Pd$_3$Se (110) in No. 63, outermost layer Pd, subsurface Se
functional: r2SCAN
surface energy: 1.07 J/m²

Ni$_2$Ge (11$\bar{2}$0) in No. 194, outermost layer Ni$_2$Ge, subsurface Ni$_2$Ge
functional: r2SCAN
surface energy: 1.44 J/m²

Ag2Cu(SO4)F2 in Cm, (021) surface
functional: r2SCAN
surface energy: 0.31 J/m²

Ta5Ga3 in I4/mcm, (112) surface
functional: r2SCAN
surface energy: 2.37 J/m²

Ca$_4$Bi$_2$O$_9$ (0001) in No. 165
functional: r2SCAN
surface energy: 0.87 J/m²

CuSbSe (100) in No. 31, 3.8 Å thick film
functional: vdW-DF-cx
remark: doubtful: it includes the strain energy of another functional's geometry
surface energy: 0.67 J/m²

Mg2HgCdTe4 in R3m, (11-20) surface
functional: r2SCAN+rVV10
surface energy: 0.39 J/m²

Sc$_{11}$Nb$_3$O$_{24}$ ($\bar{1}$12) in No. 1
functional: r2SCAN
surface energy: 1.14 J/m²

BaSrCa$_2$Te$_4$ (111) in No. 10, outermost layer BaSrCa$_2$Te$_4$, subsurface BaSrCa$_2$Te$_4$
functional: r2SCAN+rVV10
surface energy: 0.42 J/m²

double perovskite Sr$_2$MnTeO$_6$ (10$\bar{2}$) in No. 14
functional: r2SCAN
surface energy: 1.18 J/m²

Th$_4$Ge$_3$N$_2$ (100) in No. 12
functional: r2SCAN
surface energy: 1.20 J/m²

Zr2Ni6Rh in C2/m, (010) surface
functional: r2SCAN
surface energy: 2.23 J/m²

InAl$_2$P$_2$As (010) in No. 8, 10.0 Å thick film
functional: r2SCAN
surface energy: 0.86 J/m²

LiRh$_4$In$_5$ (110) in No. 65
functional: r2SCAN+rVV10
surface energy: 1.28 J/m²

Cr3Si-type Mo$_3$Si (221)
functional: r2SCAN+rVV10
surface energy: 3.36 J/m²

Sc$_2$Ni$_3$Ru (10$\bar{1}$0) in No. 194
functional: r2SCAN
surface energy: 1.88 J/m²

Ba2Ga3Sn in Fmmm, (012) surface
functional: r2SCAN
surface energy: 0.65 J/m²

LiGaSnSe$_4$ (100) in No. 82
functional: r2SCAN+rVV10
surface energy: 0.61 J/m²

TaNi$_4$Ga (010) in No. 12, 11.7 Å thick film
functional: HSE06
remark: doubtful: it includes the strain energy of another functional's geometry
surface energy: 2.35 J/m²

antiperovskite Ba$_3$SnO (211)
functional: r2SCAN+rVV10
surface energy: 0.72 J/m²

Th$_2$TiAl$_3$ (02$\bar{2}$1) in No. 166
functional: r2SCAN
surface energy: 1.46 J/m²

Hf$_6$RuSb$_2$ (21$\bar{3}$0) in No. 189
functional: r2SCAN
surface energy: 1.67 J/m²

Pb$_{16}$HgZr$_{15}$O$_{48}$ (10$\bar{1}$1) in No. 146
functional: r2SCAN
surface energy: 1.07 J/m²

Y$_{16}$Rh$_{15}$As (110) in No. 225
functional: r2SCAN
surface energy: 1.31 J/m²